Calculated properties

1. P41212 SiO2(101) on P63/mmc Co(0001): r2SCAN+rVV10 (remark: this method missed its lab check) normal component of the film's electronic dielectric tensor 2.25